DFT results

r2SCAN predicts that BaAuGa2 (Cmcm) has a Ga quadrupolar coupling constant CQ (absolute value) of 18.4 MHz and a max. NQR freq. (Ga) of 9.33 MHz.

r2SCAN gives Mg₂InN (R-3m) an In quadrupolar coupling constant CQ (absolute value) of 154 MHz, a max. NQR freq. (In) of 25.6 MHz, a main component Vzz of the EFG tensor at N of 2.69 ×10²¹ V/m², a (Vxx − Vyy)/Vzz at the N site of 0.00, a N quadrupolar coupling constant CQ (absolute value) of 1.33 MHz and a max. NQR freq. (N) of 0.998 MHz.

r2SCAN+U gives Rb₂NpBr₄F₂ (C2/m) a Br quadrupolar coupling constant CQ (absolute value) of 86.8 MHz, a max. NQR freq. (Br) of 46.3 MHz, a main component Vzz of the EFG tensor at F of 3.76 ×10²¹ V/m² and a (Vxx − Vyy)/Vzz at the F site of 0.25.

r2SCAN+U predicts that BaTiF₅ (C2/c) has a Ti quadrupolar coupling constant CQ (absolute value) of 21.3 MHz and a max. NQR freq. (Ti) of 4.50 MHz.

r2SCAN+U gives MgTi₂VO₆ (R3) a V quadrupolar coupling constant CQ (absolute value) of 1.46 MHz and a max. NQR freq. (V) of 0.312 MHz.

r2SCAN gives MnNi2P (Pnma) a Ni quadrupolar coupling constant CQ (absolute value) of 14.3 MHz, a max. NQR freq. (Ni) of 7.27 MHz, a main component Vzz of the EFG tensor at P of 1.46 ×10²¹ V/m² and a (Vxx − Vyy)/Vzz at the P site of 0.56.

r2SCAN predicts that Sr₂AlGe (P2₁/m) has a Ge quadrupolar coupling constant CQ (absolute value) of 3.30 MHz and a max. NQR freq. (Ge) of 0.504 MHz.

r2SCAN predicts that MgAg₆Al (P-6m2) has an Al quadrupolar coupling constant CQ (absolute value) of 0.201 MHz and a max. NQR freq. (Al) of 0.060 MHz.

r2SCAN+rVV10 predicts that Zn₄AsPI₂ (I-4) has an As quadrupolar coupling constant CQ (absolute value) of 8.00 MHz, a max. NQR freq. (As) of 4.00 MHz, a main component Vzz of the EFG tensor at P of 0.36 ×10²¹ V/m² and a (Vxx − Vyy)/Vzz at the P site of 0.00.

r2SCAN gives Cs₃NaZn₂H₈ (P-3m1) a Zn quadrupolar coupling constant CQ (absolute value) of 8.42 MHz and a max. NQR freq. (Zn) of 2.53 MHz.

r2SCAN gives CaCo₂AsN (Cmcm) a Co quadrupolar coupling constant CQ (absolute value) of 32.5 MHz, a max. NQR freq. (Co) of 6.97 MHz, a main component Vzz of the EFG tensor at As of -0.85 ×10²¹ V/m², a (Vxx − Vyy)/Vzz at the As site of 0.86, an As quadrupolar coupling constant CQ (absolute value) of 6.43 MHz and a max. NQR freq. (As) of 3.59 MHz.

r2SCAN predicts that mullite-type Bi₂Ga₂Al₂O₉ has a Ga quadrupolar coupling constant CQ (absolute value) of 16.0 MHz, a max. NQR freq. (Ga) of 8.30 MHz, a main component Vzz of the EFG tensor at Al of -1.68 ×10²¹ V/m², a (Vxx − Vyy)/Vzz at the Al site of 0.21, an Al quadrupolar coupling constant CQ (absolute value) of 5.96 MHz and a max. NQR freq. (Al) of 1.77 MHz.

r2SCAN gives La₃NiAl (P4₂/mnm) an Al quadrupolar coupling constant CQ (absolute value) of 2.71 MHz and a max. NQR freq. (Al) of 0.812 MHz.

r2SCAN predicts that Zr6Al2S (P21/c) has a S quadrupolar coupling constant CQ (absolute value) of 1.46 MHz and a max. NQR freq. (S) of 0.736 MHz.

r2SCAN+rVV10 gives CsBa₂SnS₄ (Cmcm) a Ba quadrupolar coupling constant CQ (absolute value) of 32.0 MHz, a max. NQR freq. (Ba) of 18.1 MHz, a main component Vzz of the EFG tensor at Sn of -7.90 ×10²¹ V/m² and a (Vxx − Vyy)/Vzz at the Sn site of 0.83.

r2SCAN predicts that SrCuP2 (Cmcm) has a Cu quadrupolar coupling constant CQ (absolute value) of 6.39 MHz and a max. NQR freq. (Cu) of 3.26 MHz.